Task: estimate the HSE result for V2P3O10 in P21/m.
Answer: computed Eg (direct) 1.65 eV

Q: What does HSE give for C13H13FO4 in P21?
A: The computed Eg (direct) is 5.63 eV and the bandgap calculated with spin–orbit coupling (SOC) is 5.62 eV.

Task: estimate the r²SCAN result for Ra6Ru3O12Cl2 in P-3m1.
Answer: computed Eg (direct) 0.70 eV and bandgap calculated with spin–orbit coupling (SOC) 0.65 eV

Task: estimate the HSE result for SrMg2N2 in P-3m1.
Answer: computed Eg (direct) 2.95 eV, bandgap calculated with spin–orbit coupling (SOC) 2.94 eV, crystal density 3.83 g/cm3 and decomposition energy ΔEd (compound minus competing phases) -22 meV atom⁻¹